Simulation summary

Pm-3m LaMg(100) on P-4m2 InGaSb2(001) [zincblende (100)] by r2SCAN+rVV10 (remark: this method failed a lab check: work of separation) → W_sep 2.36 J m-2
IrSrCsH6 (space group F-43m, cubic) by DFT (LDA) → one-third of the trace of the high-frequency dielectric tensor 3.708, directionally averaged long-wavelength refractive index 1.926, birefringence (n_e − n_o) 0.000
Y2Ca (space group I4/mmm, tetragonal) by DFT (r2SCAN) → electron occupation of the 4d subshell per yttrium atom 2.1, band center ε_4d − E_F of occupied Y states -0.80 eV
AuRh2Mg3 (space group Cmmm, orthorhombic) by DFT (r2SCAN) → average net Bader charge per Mg atom 1.59 e, average net Bader charge per Rh atom -1.63 e, average net Bader charge per Au atom -1.52 e
Tl2CuCoO4 (space group Fddd) by r2SCAN+U+rVV10 → conduction-band effective mass 1.20 mₑ
MgP4 (space group P21/c), holes by HSE06+SOC → maximum power factor divided by relaxation time at 300 K 16 ×10¹⁰ W/(m K² s), maximum power factor divided by relaxation time at 600 K 40 ×10¹⁰ W/(m K² s), maximum power factor divided by relaxation time at 900 K 60 ×10¹⁰ W/(m K² s)
Al3Ag4MgY2 (space group P-4m2, tetragonal) by DFT (r2SCAN) → CIE L* 76, CIELAB a* (+ red, − green) 12, b* coordinate in CIELAB colour space 9, CIELAB chroma 15
ordered Rb0.5Na0.5ZnBi (space group P-3m1, trigonal) by DFT-PBEsol → lowest Γ-point phonon frequency excluding acoustic modes (imaginary reported as negative) 42.29 cm⁻¹
Zn3HgCsAs3 (space group Pmm2, orthorhombic) by PBEsol+D3 → average volume per atom 23 Å^3/atom
Ag2CaP2 (space group I4/mmm, tetragonal) by DFT (r2SCAN) → unscreened Drude ħω_p 3.36 eV, smallest principal Drude plasma energy ħω_p 2.86 eV, energy of the lowest plasmon mode 14.44 eV, total solar absorptance of an opaque surface 59 %, daylight transmission at 10 nm thickness 39 %, spectral width of the hyperbolic regime 0.00 eV
Cu5Ge (space group C2/m, monoclinic) by DFT (r2SCAN) → compression modulus 151 GPa
CeTh3O8 (space group R-3m) by the Bethe-Salpeter equation (on r2SCAN's bands) → lowest singlet exciton binding energy from the Bethe–Salpeter equation 0.690 eV, singlet–triplet exchange splitting of the lowest exciton 111.7 meV, first bright exciton's oscillator strength in its most strongly absorbed polarisation 0.5 per nm³, total oscillator strength of the first bright excitonic transition 0.34 per nm³, E(first non-dark singlet) − E(S_1) 17 meV, first bright exciton energy above S_1 17 meV